r²SCAN run on monoclinic Li2YbGeO2S2 [#5] finished: electron DOS mass m_de = 0.43 m₀, N_C (300 K) = 7.1e+18 cm⁻³, energy separation between the two lowest conduction bands = 1.30 eV, energy separation between the two highest valence bands = 0.00 eV
r²SCAN run on orthorhombic TmAgHfS4 [#74] finished: electron DOS mass m_de = 0.41 m₀, N_C (300 K) = 6.7e+18 cm⁻³, energy separation between the two lowest conduction bands = 0.23 eV, valence-band hole effective mass = 0.56 m₀, m_dh* = 0.75 m₀, valence-band effective DOS at 300 K = 1.6e+19 cm⁻³
r2SCAN+U run on Rb4Mn3F10 [I4/mmm] finished: electron DOS mass m_de = 0.51 m₀, N_C (300 K) = 9.2e+18 cm⁻³, energy distance to the next-lowest conduction band with the same spin orientation = 0.57 eV, valence-band hole effective mass = 43 m₀, m_dh* = 17 m₀, valence-band effective DOS at 300 K = 1.8e+21 cm⁻³
r2SCAN+U run on monoclinic Co4InO8 [#8] finished: electron DOS mass m_de = 1.1 m₀, N_C (300 K) = 3.1e+19 cm⁻³, energy distance to the next-lowest conduction band with the same spin orientation = 0.69 eV, energy offset to the CBM of the other spin channel = 0.60 eV, valence-band hole effective mass = 5.4 m₀, m_dh* = 9.5 m₀
r²SCAN run on RbPm2F7 [Cmmm] finished: electron DOS mass m_de = 0.60 m₀, N_C (300 K) = 1.2e+19 cm⁻³, energy separation between the two lowest conduction bands = 1.15 eV, valence-band hole effective mass = 4.6 m₀, m_dh* = 14 m₀, valence-band effective DOS at 300 K = 1.4e+21 cm⁻³
r²SCAN run on tetragonal CuSbOS [#129] finished: electron DOS mass m_de = 0.32 m₀, N_C (300 K) = 4.5e+18 cm⁻³, energy separation between the two lowest conduction bands = 0.12 eV, valence-band hole effective mass = 0.59 m₀, m_dh* = 2.3 m₀, valence-band effective DOS at 300 K = 8.8e+19 cm⁻³
r2SCAN+rVV10 run on triclinic C20H18Br4Cl2I2N2O2 [#2] finished: electron DOS mass m_de = 5.7 m₀, N_C (300 K) = 3.4e+20 cm⁻³, energy separation between the two lowest conduction bands = 1.09 eV, valence-band hole effective mass = 12 m₀, m_dh* = 13 m₀, valence-band effective DOS at 300 K = 1.1e+21 cm⁻³
r²SCAN run on Y3AgSiSe7 [P63] finished: electron DOS mass m_de = 1.4 m₀, N_C (300 K) = 4.2e+19 cm⁻³, energy separation between the two lowest conduction bands = 0.39 eV, valence-band hole effective mass = 0.98 m₀, m_dh* = 1.7 m₀, valence-band effective DOS at 300 K = 5.5e+19 cm⁻³